Computed values

With DFT (PBEsol), we obtain for SnHgS2 (P3m1) a unit-cell volume (4 atoms) of 105.5 Å³.
Calculations on FeB-type TiSi (Pnma) with DFT-LDA yield a volume of the conventional unit cell (Z = 4) of 113.7 Å³.
Calculations on MgPd2Pt5 (I4/mmm) with r2SCAN+rVV10 yield a volume of the unit cell (Z = 2) of 238.7 Å³.
Calculations on Pb4Ti2Sb2O13 (P1) with r2SCAN+rVV10 yield a volume of the unit cell (21 atoms) of 282.0 Å³.
With DFT (PBEsol), we obtain for Au6Sn5 (C2/m) a volume of the unit cell (22 atoms) of 472.2 Å³.
Calculations on ZrCu2 (I4/mmm) with DFT (r2SCAN) yield a volume of the conventional unit cell (6 atoms) of 91.50 Å³ and a volume per atom of 15.25 Å³.
With r2SCAN+rVV10, we obtain for LiZn2AlSe4 (I-42m) a unit cell volume (Z = 2) of 360.3 Å³.
With DFT (r2SCAN), we obtain for OsO4 (C2/c) a unit-cell volume (Z = 4) of 322.8 Å³.